Calculated properties

| compound | symmetry | case | method | remark | result | experimental value |
|---|---|---|---|---|---|---|
| rhombohedral MnBe₆C₂N₂ | R-3m | - | HSE | - | theoretical direct band gap 2.63 eV | - |
| Hf6RuN | P-1 | - | r²SCAN | - | occupation n_5d per Hf atom 2.9; E_F-referenced center of mass of the occupied Hf 5d partial DOS -1.97 eV; occupation n_4d per Ru atom 7.3; E_F-referenced center of mass of the occupied Ru 4d partial DOS -2.67 eV; occupation n_2p per N atom 4.1; E_F-referenced center of mass of the occupied N 2p partial DOS -5.18 eV | - |
| orthorhombic Hf₂ZrIrAu₂Al₃ | Amm2 | substitutional Na on the Zr site, sublattice concentration 1/4 | LDA | - | near-Fermi-level density of states (DOS, window half-width ≈ 0.4 eV) 0.565 states/eV per atom | - |
| hexagonal intermetallic ScFe₆Sn₆ | P6/mmm | - | r²SCAN | - | D(E_F) with spin-orbit interaction 0.45 per eV per atom | - |
| tetragonal Rb₂UI₂Cl₄ | I4/mmm | - | r2SCAN+U | - | occupation n_4p per Rb atom 6.0; barycentre of the filled part of the Rb 4p band referenced to the valence band edge E_v -10.26 eV; occupation n_6d per U atom 2.3; occupation n_5f per U atom 2.8; barycentre of the filled part of the U 5f band referenced to the valence band edge E_v -0.74 eV; occupation n_5p per I atom 5.4 | - |
| orthorhombic Cu₂MnGeSe₄ | - | - | MACE-MPA-0 (machine-learned potential) | - | G_Hill 16.52 GPa; isotropic Young's modulus in the Voigt–Reuss–Hill (VRH) scheme 44.97 GPa; polycrystalline Poisson's ratio ν (Hill average) 0.361; polycrystalline P-wave velocity 3.833 km/s; transverse acoustic velocity v_T in polycrystalline form 1.788 km/s; Debye temperature Θ_D from the average sound velocity 211.0 K | - |
| ZnAs4 | P21/c | - | r²SCAN | - | plasma energy 0.69 eV; rms Fermi velocity ⟨v_F²⟩^(1/2) 3.83 ×10⁵ m/s; interconnect figure of merit ρλ 411 ×10⁻¹⁶ Ω m²; smallest intraband plasma frequency 0.60 eV; max. plasma freq. 0.78 eV; resistivity × MFP along the best axis 324 ×10⁻¹⁶ Ω m² | - |
| orthorhombic potassium lithium arsenide (KLi₂As) | Pmmn | - | r²SCAN | - | K/G 1.53; P-wave velocity V_P 4.22 km/s; transverse elastic wave velocity v_t 2.50 km/s; v_m 2.76 km/s; Debye temperature θ_D 288 K; κ_L,min 0.63 W/(m K) | - |
| hexagonal magnesium zirconium antimonide (MgZr₆Sb₂) | P-62m | - | r²SCAN | - | Zr 4d partial density of states at the Fermi level per eV per Zr atom 0.85; Sb 5s partial density of states at the Fermi level per eV per Sb atom 0.003; Sb 5p partial density of states at the Fermi level per eV per Sb atom 0.059 | - |
| cubic potassium lanthanum neptunium oxide (K₄LaNp₃O₁₂) | Im-3m | - | r²SCAN | - | heat of formation -2.96 eV atom⁻¹ | - |
| a-HfO₂-ZrO₂-Ta₂O₅-SiO₂ (24.9 mol% ZrO₂, 8.1 mol% Ta₂O₅ and 5.4 mol% SiO₂, balance HfO₂) | - | - | r2SCAN+rVV10 | a learned potential made the glass | high-frequency dielectric constant 4.46; total static dielectric constant 21.8 | - |
| trigonal potassium lead indium bromide (KPbInBr₆) | P-31c | - | r2SCAN+rVV10 | - | barycentre of the filled part of the In 5s band referenced to the valence band edge E_v -5.70 eV; occupation n_5p per In atom 1.5; occupation n_4p per Br atom 5.4; barycentre of the filled part of the Br 4p band referenced to the valence band edge E_v -1.42 eV | - |
| tetragonal zinc selenide (ZnSe) | I4/mmm | - | r2SCAN+rVV10 | - | density 5.345 g/cm^3; mean nearest-neighbour (NN) spacing 2.514 Å; lattice constant a 3.635 Å; length of lattice vector c 13.58 Å; average Zn-site bond length (5 nearest neighbors) 2.603 Å | ZnSe (cubic, F-43m): density 5.266 g/cm³ (300 K) |
| Na3NiIn2O6 | C2/m | - | r2SCAN+U | - | conduction-band effective mass 7.80 mₑ | - |
| AgZn8Ga6 | R-3 | - | r²SCAN | - | theoretical band gap 0.00 eV | - |
| tetragonal yttrium palladium zinc germanide (YPdZnGe₂) | I-4m2 | - | GGA-PBEsol | - | heat of formation -0.70 eV atom⁻¹ | - |
| trigonal ErAgP₂Se₆ | P-31c | - | r2SCAN+rVV10 | - | in-plane electron effective mass m*_ab 1.0 mₑ; electron effective mass m_e* along the c direction 5.5 mₑ | - |
| monoclinic potassium lanthanum yttrium selenide (K₃La₂YSe₆) | C2/m | - | r2SCAN+rVV10 | - | mean Bader effective charge Q_B of K 0.80 e; mean Bader effective charge Q_B of La 1.85 e; mean Bader effective charge Q_B of Y 1.98 e; mean Bader effective charge Q_B of Se -1.35 e | - |
| tetragonal intermetallic ZrIr₄Sn₆ | I-42m | - | r²SCAN | - | ε″ (interband, 3 eV) 19; ε″ (interband, 5 eV) 13 | - |
| orthorhombic Ga₂STe₂ | Imm2 | - | HSE12 | - | theoretical band gap 2.65 eV | - |
| triclinic Bi₂SiTe₅ | P-1 | - | r2SCAN+rVV10 | - | volume 34.2 A^3/atom | - |
| Ba3Hf2O7 | I4/mmm | - | r²SCAN | - | theoretical direct band gap 4.306 eV | - |
| tetragonal intermetallic Pd₂Pt₉In | P4/mmm | - | r²SCAN | - | occupation n_5p per In atom 2.1; E_F-referenced center of mass of the occupied In 5p partial DOS -4.86 eV | - |
| monoclinic yttrium indium sulfide (YInS₃) | P2₁/m | - | r2SCAN+rVV10 and r2SCAN | - | α_e 2.43; electron polaron binding energy 78 meV; averaged LO-phonon energy E_LO 32 meV | - |